{"compound": "Li6MoO6", "space_group": "R-3, rhombohedral", "method": "TASK", "theoretical excess of the least direct gap over the band gap in TASK [eV]": 0.05}